When Hf5 Sc1 Zr3 in P6_3/mcm, hexagonal is calculated with r2SCAN, the interband ε2 (3 eV) is 19 and the interband ε2 (5 eV) is 7.3.